First-principles data

- Hf3Ni2RhAl3 (space group P-62m): r2SCAN meta-GGA interband ε2 (3 eV) 15, interband ε2 (5 eV) 8.5
- Ba2CuWO6 (space group I4/mmm): r2SCAN meta-GGA mean Bader charge (Ba) 1.61 e, mean Bader charge (Cu) 1.25 e, mean Bader charge (W) 3.07 e, mean Bader charge (O) -1.26 e
- Zn3Sn3SbP5 (space group Cm): HISS computed band gap 0.00 eV
- MgCdSTe (space group P3m1), -0.5% uniaxial strain along [0001]: DFT (PBEsol) lowest optical phonon at the zone centre (negative if imaginary) 37.58 cm⁻¹
- BaSrZnWO6 (space group F-43m): r2SCAN meta-GGA largest electrons' part of the Pockels coefficient 0.09 pm/V, refractive index 2.113
- Y3RhPt2ZnIn2 (space group Amm2): r2SCAN meta-GGA states at the Fermi level per eV per atom of its element (Y 4d) 0.91, states at the Fermi level per eV per atom of its element (Rh 4d) 0.53, states at the Fermi level per eV per atom of its element (Pt 5d) 0.18, states at the Fermi level per eV per atom of its element (Zn 3d) 0.011, states at the Fermi level per eV per atom of its element (In 5s) 0.045, states at the Fermi level per eV per atom of its element (In 5p) 0.64
- LiTl2VCl6 (space group C2/m): r²SCAN+U+rVV10 Curie Weiss temperature -8.1 K
- K3Ho2TmSe6 (space group C2/m): r²SCAN+rVV10 formation energy -2.05 eV/atom
- Ba2GeSb4S10 (space group P42/mbc), Sb monovacancy, site 8h at 0.13 0.41 0, in the growth that favours it most: r²SCAN+rVV10 with HSE06 band edges (remark: further charges may be stable) formation energy with Fermi level at valence band top (charge +1) -0.06 eV, formation energy with Fermi level at valence band top (charge 0) 1.32 eV, formation energy with Fermi level at valence band top (charge -1) 1.82 eV, formation energy with Fermi level at valence band top (charge -2) 3.50 eV, formation energy with Fermi level at valence band top (charge -3) 3.95 eV
- Ca2Ag3Ga4Al (space group P-4m2), neutral O interstitial, 30-atom cell: r2SCAN meta-GGA density of states within about 0.4 eV of the Fermi level 0.392 states/eV per atom
- Ag4SiO4 (space group P42/n): GW (G0W0@r²SCAN) computed least direct gap 2.61 eV, quasiparticle weight at valence top 0.74, quasiparticle weight at conduction bottom 0.77, computed band gap with spin-orbit coupling 2.00 eV, computed least direct gap with spin-orbit coupling 2.56 eV
- Rh7Sn3 (space group C2/m): r2SCAN meta-GGA interband ε2 (0.5 eV) 67, interband ε2 (0.75 eV) 66, interband ε2 (1 eV) 56, interband ε2 (1.25 eV) 47, interband ε2 (1.5 eV) 42, interband ε2 (2 eV) 30
- FeScO2Br2 (space group Pmm2): r²SCAN+U+rVV10 electron effective mass 20.00 m_e
- NiCu2 (space group Cmcm): r2SCAN meta-GGA absorption of a small sphere in water (400 to 700 nm) 17 μm²/μm³, absorption of a small sphere in water (700 to 1350 nm) 4.2 μm²/μm³
- KCsO (space group P4/nmm): DFT (PBEsol) (remark: without LO-TO splitting) highest zone-center phonon 342 cm-1
- La4CuN2 (space group Cmcm): r2SCAN meta-GGA resistivity times mean free path along worst axis 35.1 ×10⁻¹⁶ Ω m², spin polarisation of current 5 %
- ScZnGaSi (space group Pmmm): r2SCAN meta-GGA interband ε2 (3 eV) 15, interband ε2 (5 eV) 11
- Y2IrSi (space group P21/m): r2SCAN meta-GGA bulk modulus 97 GPa
- SiC (space group P-3m1): r2SCAN meta-GGA bulk modulus 219 GPa [expt.: SiC (β (3C), F-43m): bulk modulus = 225 GPa (298 K, from elastic constants)]
- TlSbTe2 (space group C2/m): SevenNet-l3i5 (machine-learned potential) bulk modulus 28 GPa
- GaAl4Sb2As3 (space group I-4m2): r²SCAN+D3(BJ) computed band gap 1.04 eV
- YCu4Zn8 (space group I4/mmm): r2SCAN meta-GGA field gradient Vzz (Y) 4.12 ×10²¹ V/m², field gradient's asymmetry (Y) 0.00, field gradient Vzz (Cu) -1.80 ×10²¹ V/m², field gradient's asymmetry (Cu) 0.87, quadrupole coupling size (Cu) 9.56 MHz, highest NQR line (Cu) 5.35 MHz
- MgMnI4 (space group R-3m): r²SCAN+U+rVV10 electron effective mass 1.20 m_e
- TiTaAl6 (space group C2/m): WC (remark: doubtful: it includes the strain energy of another functional's geometry) formation energy -0.37 eV/atom